DFT results

Compound & Space group & Functional & Remark & Result & measured \\
\hline
Ba$_{4}$Cu$_{2}$MgScO$_{5}$TeSeF & P4/nmm & HSE06+D3 & - & formation energy from the elements -2.57 eV/atom & - \\
Mo$_{4}$SiB & P4/mcc & r²SCAN & - & unscreened Drude ħω_p 4.88 eV; smallest eigenvalue of the unscreened plasma frequency tensor 3.95 eV; lowest plasmon energy 23.74 eV; quasi-static Q$_{LSPR}$ (−ε$_{1}$/ε$_{2}$) at 633 nm 0.00; solar absorptance of an opaque sample 37 %; T$_{lum}$ (film thickness 10 nm) 17 % & - \\
scheelite-type ScVO4 & I41/a & r²SCAN & - & formation energy from the elements -3.11 eV/atom & - \\
Sr$_{2}$PtIrN$_{2}$ & Pmmm & r²SCAN & - & total DOS at the Fermi energy calculated with SOC 0.29 per eV per atom & - \\
body-centered cubic lanthanum metal & - & GGA-PBEsol & - & mass density 6.630 g/cm^3; mean distance to the closest neighbouring atom 3.562 angstrom; a 4.113 angstrom; mean La-site bond distance (CN = 8) 3.562 angstrom & density = 5.97 g/cm³ (bcc), a = 4.26 Å (high-temperature phase above 887 °C) \\
BaPd2InSn & P4/nmm & r²SCAN & - & unscreened Drude ħω_p 4.33 eV; smallest eigenvalue of the unscreened plasma frequency tensor 3.53 eV; lowest plasmon energy 10.67 eV; quasi-static Q$_{LSPR}$ (−ε$_{1}$/ε$_{2}$) at 633 nm 0.72; solar absorptance of an opaque sample 35 %; T$_{lum}$ (film thickness 10 nm) 45 % & - \\
LaIO5 & C2/c & r²SCAN & - & nearest-neighbour bond length d(I–O) 1.81 angstrom; nearest-neighbour bond length d(La–O) 2.34 angstrom & - \\
HfTi$_{2}$Pd$_{4}$As$_{4}$ & Pm & r²SCAN+SOC & The undoped crystal's own electrons and holes change the coefficient by 10 μV/K or more up to 10²⁰ per cm³ at 300 K, up to 10²¹ at 600 K and up to 10²¹ at 900 K, and the second set's often at heavier doping and lower temperature too. Those values, of which some even have their sign reversed, hang on the overlap, and on giving electrons and holes the same relaxation time. r2SCAN can close a real gap. HSE06 gives these bands no gap & intrinsic σ/τ at room temperature 14 ×10¹⁸ per Ω m s; intrinsic σ/τ at 600 K 18 ×10¹⁸ per Ω m s; intrinsic σ/τ at 900 K 22 ×10¹⁸ per Ω m s & - \\